crystal, symmetry, system, method, remark, result, experiment
As2SSc3, Immm, -, r²SCAN+rVV10, -, bulk modulus 98 GPa, -
K4Mn3F12, I41/amd, -, HSE06, -, electronic permittivity 2.20; refractive index 1.48; birefringence 0.064; reflectance below the gap 0.038; electronic polarisability 19.4 Å³ per formula unit, -
PbSnTe2, R3m, "interstitial Pb, in the growth that favours it most", r²SCAN+rVV10 with HSE06 band edges, further charges may be stable, formation energy with Fermi level at valence band top (charge 0) 1.30 eV, -
Y4ZnSe3, I4/mmm, -, HSE06, -, calculated band gap 0.0 eV, -
Rb3AuO (110)/Sr2Ta2O7 (010) interface, -, -, r²SCAN+rVV10, -, work of separation 0.80 J/m²; shortest distance across 2.30 Å; interface dipole -2.07 eV, -
"non-crystalline Al–Zr–O (22.2 at.% Al, 14.8 at.% Zr and 63 at.% O)", -, -, r²SCAN+rVV10, a learned potential made the glass, density 4.25 g/cm³, -
magnesium aluminate spinel, Fd-3m, uniaxial strain ∥ [111]: -1.5%, r2SCAN, -, lowest optical phonon at the zone centre (negative if imaginary) 268.9 cm⁻¹; mean lattice thermal conductivity at 300 K 39.67 W/(m K); lattice thermal conductivity across the c axis at 300 K 39.00 W/(m K); lattice thermal conductivity along the c axis at 300 K 41.00 W/(m K); mean lattice thermal conductivity at 300 K with a single isotope of each element 40.18 W/(m K), "unstrained MgAl2O4 (spinel, Fd-3m): thermal conductivity 15.1 W/(m K) (ceramic)"
N2PbTi4Zn, P-6m2, -, rVV10, -, density of states within about 0.4 eV of the Fermi level 0.627 states/eV per atom, -
AlMoNd2O6, P21/c, -, r2SCAN, -, density 7.09 g/cm³; energy above competing phases 80 meV/atom, -
Ge2Si2Sr3, Immm, -, r2SCAN, -, unscreened plasma energy of free electrons 3.31 eV; least unscreened plasma energy over polarisations 2.30 eV; lowest plasmon 1.63 eV; width of clear window above plasmon 0.00 eV; sunlight absorbed by an opaque piece 57 %; daylight through a 10 nm film 53 %, -
BeZnS2, Cm, "(11-20) surface, 3.6 Å film", MS1, doubtful: it includes the strain energy of another functional's geometry, surface energy 0.3 J/m², -
Bi7Ga15IrO36Tl, P1, -, r²SCANh, -, calculated band gap 1.2 eV, -
BaLaP2Pd2, P-3m1, -, SevenNet-l3i5 (machine-learned potential), -, volume 23 Å³ per atom, -
Nb2S5SeW, Cm, -, r²SCAN+rVV10, "metallic, and in good metals electrons carry most of the heat", bulk over shear modulus 1.59; longitudinal sound speed 4.12 km/s; transverse sound speed 2.41 km/s; mean sound speed 2.67 km/s; Debye temperature 296 K; minimum lattice thermal conductivity 0.69 W/(m K), -
CuIn4SbS8, R3m, electrons, HSE06 with spin–orbit coupling, -, Seebeck coefficient at 600 K (doping 1e+18 per cm³) -209 μV/K; Seebeck coefficient at 600 K (doping 1e+19 per cm³) -179 μV/K; Seebeck coefficient at 600 K (doping 1e+20 per cm³) -57 μV/K, -
Al2Co3Mn3Y4, C2/m, -, r2SCAN, -, largest atomic moment 3.60 μB; magnetisation 0.05 T; size of the spin polarisation at Fermi level 15 %; lead of parallel spins over the best other order -97 meV per magnetic atom, -
AgAu, P-6m2, -, HSE12s, -, volume 22 Å³ per atom, -
Cs2LiGdAt6, Fm-3m, -, r²SCAN+rVV10, -, mean Bader basin volume (Cs) 44.1 Å³; mean Bader basin volume (Li) 4.2 Å³; mean Bader basin volume (Gd) 18.7 Å³; mean Bader basin volume (At) 57.6 Å³, -
AcZn2, Imma, -, r2SCAN, -, net moment 0.0 μB per atom, -
body-centered cubic tantalum, -, -, r²SCAN+rVV10, -, energy of formation 0.0 eV per atom, -
zinc-blende SiGe, F-43m, "Sb on Si's site next to Sb on Si's site, an ordered alloy", r2SCAN, -, "lowest energy found relative to the nearest pair (charge +2, 5.55 Å apart) -0.10 eV", -
"HgCdTe2 (100) [zincblende (110)]/InS (100) interface, lattice match 2", -, -, r²SCAN+rVV10, -, work of separation 0.144 J/m²; shortest distance across 2.52 Å; interface dipole -0.986 eV, -
Ho2Be2GeO7, P-421m, -, r²SCAN+rVV10, -, shear modulus 92 GPa; Young's modulus 235 GPa, -
stannite-type CdCu2GeTe4, -, pressure: 1.5 GPa, PBEsol, -, lowest optical phonon at the zone centre (negative if imaginary) 37.60 cm⁻¹, -
AuI4KO12, C2, H_i, r²SCAN with HSE06 band edges, further charges may be stable, unpaired electrons (charge +1) 0.00; unpaired electrons (charge 0) 1, -
Ba2GePd6Sb, C2/m, -, r2SCAN, -, interband ε2 (3 eV) 9.3; interband ε2 (5 eV) 4.5, -
Cu3Au-type InSc3, -, -, PBEsol, -, elastic constant C44 44.01 GPa; Poisson's ratio (Hill average) 0.271; longitudinal speed of sound in a polycrystal 4.946 km/s; transverse speed of sound in a polycrystal 2.771 km/s; elastic Debye temperature 326.6 K, "InSc3 (P63/mmc): Debye temperature 343 K (from elastic constants, sound velocity)"
chalcopyrite BeP2Sn, -, T = 300 K, r2SCAN, -, lattice thermal conductivity within one 100 nm grain (a) 9.4 W/(m K); lattice thermal conductivity within one 100 nm grain (b) 9.4 W/(m K); lattice thermal conductivity within one 100 nm grain (c) 8.8 W/(m K), -
CaRh2Sn2, I4/mmm, -, r2SCAN, -, field gradient Vzz (Ca) -1.59 ×10²¹ V/m²; field gradient's asymmetry (Ca) 0.00; quadrupole coupling size (Ca) 1.57 MHz; highest NQR line (Ca) 0.337 MHz; field gradient Vzz (Rh) -0.52 ×10²¹ V/m²; field gradient's asymmetry (Rh) 0.00, -
Fm-3m Cu(111) on P42/mnm MgF2(110), -, -, r²SCAN+rVV10, this method failed a lab check: work of separation, work of separation 0.558 J/m², -
C2GaV5, Immm, -, r2SCAN, -, bulk modulus 230 GPa, -
Au4Mg5Zn4, I4/m, -, r2SCAN, -, colour CIELAB (L*) 91; colour CIELAB (a*) -1; colour CIELAB (b*) 0.00; colour CIELAB (C*) 1, -